DFT results

According to r2SCAN+rVV10, orthorhombic SbSe [Imm2, orthorhombic] has an incompressibility of 27 GPa.